- Ba$_{4}$CoRe$_{2}$O$_{12}$ in No. 166: r2SCAN+U electrons per atom (filled shells, Ba 5p) 5.9, band centre from the valence band top (filled shells, Ba 5p) -10.97 eV, electrons per atom (filled shells, Co 3d) 7.1, band centre from the valence band top (filled shells, Co 3d) -2.73 eV, electrons per atom (filled shells, Re 5d) 3.8, band centre from the valence band top (filled shells, Re 5d) -5.36 eV
- RbCoTiTe$_{3}$ in No. 11: r2SCAN+rVV10 electrons per atom (filled shells, Rb 4p) 6.0, band centre from the valence band top (filled shells, Rb 4p) -12.12 eV, electrons per atom (filled shells, Co 3d) 7.7, band centre from the valence band top (filled shells, Co 3d) -2.48 eV, electrons per atom (filled shells, Ti 3d) 2.8, band centre from the valence band top (filled shells, Ti 3d) -2.28 eV